Computed values

formula & space group & system & method & cubic force at classical thermal amplitudes (% of harmonic) & percentage share of four-phonon interactions in the scattering of heat-conducting phonons & percentage contribution of tunneling to thermal conductivity \\
\hline
CsCr5Se8 & C2/m & at 600 K & r²SCAN & 24 & 15 & 11 \\
Ba2InS5Y & Cmc2_1 & at 600 kelvin & r2SCAN+rVV10 & 29 & 11 & 16 \\